Simulation summary

With r²SCAN, we obtain for InNi4O8 (R-3m, no. 166) a conventional cell volume (hexagonal axes, 39 atoms) of 434.1 Å³.

With r²SCAN+rVV10, we obtain for YCsO2 (P63/mmc, no. 194) a unit cell volume of 145.7 Å³ and a number of atoms in the cell of 8.

With r²SCAN+U, we obtain for ZrScCoO5 (P-1, no. 2) a cell volume V of 341.4 Å³, a number of formula units Z of 4 and a volume per atom of 10.67 Å³.

With PW91, we obtain for delta-hafnium nitride a cell volume of 93.47 Å³ and a number of formula units Z of 4.

Calculations on Pt2MgY (P63/mmc, no. 194) with r²SCAN yield a unit cell volume of 155.0 Å³ and a number of formula units Z of 2.

With r²SCAN, we obtain for Zr6CuAu (Pm-3) a unit cell volume of 164.2 Å³, a number of formula units Z of 1 and a volume per atom of 20.53 Å³.

Calculations on ZnSc3O (Pm-3m, no. 221) with r²SCAN yield a volume of the conventional unit cell (5 atoms) of 82.10 Å³.

Calculations on MoGeSi (I4mm, no. 107) with PBEsol yield a unit cell volume (6 atoms) of 84.41 Å³.